Crystal; Symmetry; Case; Method; High-energy cut-off of the phonon spectrum [meV]
NiCo2S4; Fd-3m; -; DFT (r2SCAN); 51
molybdenum phosphide (MoP); #109; -; DFT (r2SCAN); 54
Ti4GeN3; #194; -; DFT (r2SCAN); 74
CaIrSn2; Cmcm; -; DFT (r2SCAN); 26
B1 strontium oxide; -; negative charge carriers (e⁻); PBEsol on HSE06 bands; 58
hafnium silicon selenide (HfSiSe); #129; -; PBEsol with spin–orbit coupling; 49
Zn6Mg6La; #71; -; DFT (r2SCAN); 38